Ba5P2O2 (Ima2) / r²SCAN+rVV10 / V_zz(P) -1.08 ×10²¹ V/m² / quadrupole asymmetry parameter for phosphorus 0.83
Fr2SeBr4 (I4/mmm) / r²SCAN+rVV10 / V_zz(Fr) -10.2 ×10²¹ V/m² / quadrupole asymmetry parameter for francium 0.00 / V_zz(Se) -100 ×10²¹ V/m² / quadrupole asymmetry parameter for selenium 0.00 / V_zz(Br) 39.3 ×10²¹ V/m² / quadrupole asymmetry parameter for bromine 0.01